DFT results

Q: What does DFT-r2SCAN give for orthorhombic RbY(SeO3)2 in Pnma, #62 (300 K)?
A: The cubic force at classical thermal amplitudes (% of harmonic) is 17, the Γ_4ph as a percentage of Γ_total for heat-carrying phonons is 28 and the percentage contribution of tunneling to thermal conductivity is 30.